We ran HSE06 with spin–orbit coupling on hole-type charge carriers in Engel's salt (KMgH9C2O10) (remark: The holes are so heavy that they may hop rather than move in bands, which the calculation assumes) and found that its Seebeck coefficient α for a doping density of 1e+18/cm³ at 300 K is 797 μV K⁻¹, its Seebeck coefficient α for a doping density of 1e+19/cm³ at 300 K is 599 μV K⁻¹, its Seebeck coefficient α for a doping density of 1e+20/cm³ at 300 K is 400 μV K⁻¹ and its Seebeck coefficient α for a doping density of 1e+21/cm³ at 300 K is 197 μV K⁻¹.